Computed values

[PBE+D3(BJ)] trigonal Ga1 In1 Se2 (P3m1), two-dimensional structure, 4 layers: cleaving energy = 0.31 J m-2
[r²SCAN+D3(BJ)] monoclinic Mo1 S1 Se1 (Cm), two-dimensional structure, 2 layers: cleaving energy = 0.45 J m-2
[rVV10] tetragonal Cu1 O2 Sn1 (P4mm), two-dimensional structure, 4 layers (remark: doubtful): cleaving energy = 0.47 J m-2
[rev-vdW-DF2] rhombohedral carbon (R-3m), two-dimensional structure, 1 layer: cleaving energy = 0.33 J m-2
[PBE+D3(BJ)] 2H-WSSe (P63mc), two-dimensional structure, 2 layers: cleaving energy = 0.64 J m-2
[PBE+D3(BJ)] monoclinic Bi1 Sb1 Se1 Te2 (C2/m), two-dimensional structure, 2 layers: cleaving energy = 0.44 J m-2
[DFT (LDA)] 3R-molybdenum disulfide (R3m), two-dimensional structure, 4 layers: cleaving energy = 0.21 J m-2
[PBE+D3(BJ)] BiSbSe2Te (R3m), sheet, 1 layer: cleaving energy = 0.43 J m-2
[rev-vdW-DF2] NbBiCl (P3m1), sheet, 2 layers: cleaving energy = 0.30 J m-2
[MACE-MPA-0+D3(BJ) (machine-learned potential)] tetragonal lithium hydroxide (P4/nmm), two-dimensional structure, 1 layer: cleaving energy = 0.24 J m-2
[PBE+D3(BJ)] 2H-tin disulfide, two-dimensional structure, 3 layers: cleaving energy = 0.34 J m-2
[PBE+D3(BJ)] InSb3Se2Te4 (Pm), sheet, 2 layers: cleaving energy = 0.50 J m-2